Simulation summary

We ran BLYP on La₂RhZn in P4/mmm, #123 and found that its volume of the unit cell is 105.1 Å³ and its number of atoms in the cell is 4.
We ran PBE on NpRu₂Si₂ in I4/mmm, #139 and found that its volume of the unit cell (10 atoms) is 167.0 Å³ and its volume per atom is 16.70 Å³.
We ran r2SCAN on Bi2Cu2ThO4Te2 in I4/mmm and found that its volume of the unit cell (Z = 2) is 401.1 Å³.
When AlGaO₂Zr₁₂ in R-3, #148 is calculated with SevenNet-l3i5 (machine-learned potential), the volume of the unit cell (hexagonal axes) is 966.2 Å³ and the number of atoms in the cell is 48.
When BaCl₈Na₂Pu in P2/m, #10 is calculated with r2SCAN+rVV10, the volume of the unit cell is 320.3 Å³, the number of formula units Z is 1 and the volume per atom is 26.69 Å³.
When Cu₃SbSn in P2₁/m, #11 is calculated with HSE06, the volume of the unit cell is 173.1 Å³ and the number of formula units Z is 2.
When As₂Ba₂CuLi in P-6m2, #187 is calculated with PBEsol, the volume of the unit cell is 150.6 Å³, the number of formula units Z is 1 and the volume per atom is 25.10 Å³.
When CsCuO in Cmcm, #63 is calculated with MACE-MPA-0+D3(BJ) (machine-learned potential), the volume of the unit cell is 299.8 Å³, the number of formula units Z is 4 and the volume per atom is 24.98 Å³.
When Mo3IrO8 in P2/m is calculated with MACE-MPA-0 (machine-learned potential), the volume of the unit cell is 142.9 Å³ and the number of atoms in the cell is 12.
When AlGaP₂ in P-4m2, #115 is calculated with PBEsol+D3(BJ), the volume of the unit cell is 79.09 Å³ and the number of formula units Z is 1.
We ran HSE06 on Lu₄SbSe₃ in I4/mmm, #139 and found that its volume of the unit cell is 380.7 Å³ and its number of formula units Z is 2.
When HfSe₆Ta₂ in C2/m, #12 is calculated with r2SCAN, the volume of the unit cell is 434.9 Å³ and the number of formula units Z is 2.
When Na₂RbSe₄Ta in I-42m, #121 is calculated with r2SCAN+D3(BJ), the volume of the unit cell is 493.5 Å³ and the number of formula units Z is 2.
When ScBi2AlO6 in R3 is calculated with PBE, the volume of the unit cell (hexagonal axes) is 382.6 Å³, the number of formula units Z is 3 and the volume per atom is 12.75 Å³.
When Cs₂N₂Se in R-3m, #166 is calculated with HSE06, the volume of the unit cell (hexagonal axes, Z = 3) is 485.0 Å³ and the volume per atom is 32.33 Å³.
When Ti2OF4 in Immm is calculated with r2SCAN, the volume of the unit cell is 165.3 Å³ and the number of formula units Z is 2.